Computed values

r2SCAN predicts that the (001) surface plane of strontium peroxide (space group I4/mmm, #139) (O-terminated, with Sr beneath) has a computed band gap at the surface of 3.48 eV.
r2SCAN gives the (101̄1) surface plane of In₂MgN₂ (space group R3̄m, #166) (In-terminated, with N beneath) a computed band gap at the surface of 0.00 eV.
r2SCAN+rVV10 predicts that the (111̄) surface plane of CrBa₅N₅ (space group C2/m, #12) (N-terminated, with 2 Ba beneath) has a computed band gap at the surface of 0.00 eV.
r2SCAN gives the (001) surface plane of cesium fluorosulfate (space group P2₁/c, #14) (OF-terminated, with 2 O beneath) a computed band gap at the surface of 6.17 eV.